{"compound": "TiCu3S4", "space_group": "P-43m", "method": "r2SCAN", "mean Bader basin volume (Cu) [Å³]": 13.2, "mean Bader basin volume (Ti) [Å³]": 10.5, "mean Bader basin volume (S) [Å³]": 24.2}
{"compound": "HfZrSnC", "space_group": "P63mc", "method": "r2SCAN", "mean Bader basin volume (Hf) [Å³]": 13.8, "mean Bader basin volume (Zr) [Å³]": 14.2, "mean Bader basin volume (Sn) [Å³]": 28.2, "mean Bader basin volume (C) [Å³]": 14.6}
{"compound": "Bi7Li3S12", "space_group": "C2/m", "method": "r2SCAN", "mean Bader basin volume (Li) [Å³]": 4.0, "mean Bader basin volume (Bi) [Å³]": 22.4, "mean Bader basin volume (S) [Å³]": 29.8}
{"compound": "Ba3NbF10", "space_group": "Cmcm", "method": "r2SCAN", "mean Bader basin volume (Ba) [Å³]": 23.4, "mean Bader basin volume (Nb) [Å³]": 10.2, "mean Bader basin volume (F) [Å³]": 13.9}
{"compound": "RbAs2S4", "space_group": "P-1", "method": "r²SCAN+rVV10", "mean Bader basin volume (Rb) [Å³]": 26.3, "mean Bader basin volume (As) [Å³]": 19.9, "mean Bader basin volume (S) [Å³]": 27.0}
{"compound": "MnCoCs2S4", "space_group": "Fddd", "method": "r²SCAN+rVV10", "mean Bader basin volume (Cs) [Å³]": 37.1, "mean Bader basin volume (Co) [Å³]": 11.7, "mean Bader basin volume (Mn) [Å³]": 11.4, "mean Bader basin volume (S) [Å³]": 32.1}
{"compound": "BaMnPdAs2", "space_group": "I-4m2", "method": "r2SCAN", "mean Bader basin volume (Ba) [Å³]": 26.9, "mean Bader basin volume (Mn) [Å³]": 13.4, "mean Bader basin volume (Pd) [Å³]": 20.4, "mean Bader basin volume (As) [Å³]": 26.2}
{"compound": "In7Sb", "space_group": "Fm-3m", "method": "r2SCAN", "mean Bader basin volume (In) [Å³]": 26.0, "mean Bader basin volume (Sb) [Å³]": 31.8}